{"compound": "hexagonal Ge1 Nb1 Pd1", "space_group": "P6₃mc", "method": "PBEsol", "energy of formation [eV per atom]": -0.4}
{"compound": "tetragonal Cd1 Li3 Ni4 Sc8", "space_group": "I4/mmm", "method": "PBEsol", "energy of formation [eV per atom]": -0.3}
{"compound": "monoclinic Cu4 Ge1 S4 Si1 Te2", "space_group": "Cm", "method": "MACE-MPA-0 (machine-learned potential)", "energy of formation [eV per atom]": -0.3}
{"compound": "rhombohedral Bi1 Cs1 O8 S2", "space_group": "R3̄", "method": "r2SCAN", "energy of formation [eV per atom]": -1.7}
{"compound": "Rb2AgCuTe2", "space_group": "P-6m2", "method": "r2SCAN", "energy of formation [eV per atom]": -0.7}
{"compound": "tetragonal Hf2 Sn1", "space_group": "I4/mcm", "method": "OFR2", "remark": "doubtful: it includes the strain energy of another functional's geometry", "energy of formation [eV per atom]": -0.3}
{"compound": "monoclinic C₁₄H₄Cl₂N₂O₆", "space_group": "P2₁/c", "method": "r2SCAN+rVV10", "energy of formation [eV per atom]": -0.1}
{"compound": "monoclinic Li2 Na1 Np1 O4", "space_group": "Cm", "method": "r2SCAN", "energy of formation [eV per atom]": -2.6}
{"compound": "tetragonal Ir1 Sr2 Zn7", "space_group": "P4̄m2", "method": "r2SCAN", "energy of formation [eV per atom]": -0.2}
{"compound": "cubic Ba1 In1 Pt4", "space_group": "F4̄3m", "method": "r2SCAN+SOC", "energy of formation [eV per atom]": -0.6}
{"compound": "triclinic C1 Ge1 Sn1", "space_group": "P1̄", "method": "r2SCAN", "energy of formation [eV per atom]": 0.1}
{"compound": "orthorhombic Hf1 N1 Nb1", "space_group": "Pmn2₁", "method": "r2SCAN", "energy of formation [eV per atom]": -1.2}
{"compound": "trigonal Pt2 S6 Te1", "space_group": "P3̄1m", "method": "r2SCAN+rVV10", "energy of formation [eV per atom]": -0.2}
{"compound": "tetragonal H2 Pd1 Rb2", "space_group": "I4/mmm", "method": "HSE06", "energy of formation [eV per atom]": -0.3}
{"compound": "orthorhombic Ag1 Cs1 S3 U1", "space_group": "Cmcm", "method": "r2SCAN+rVV10", "energy of formation [eV per atom]": -1.4}
{"compound": "tetragonal O5 Sr2 Ti2", "space_group": "P4/mmm", "method": "r2SCAN+U", "energy of formation [eV per atom]": -3.2}